DFT results

We ran DFT (r2SCAN) on Pt2AgSn4 (No. 166) and found that its average volume per atom is 22.2 Å^3/atom.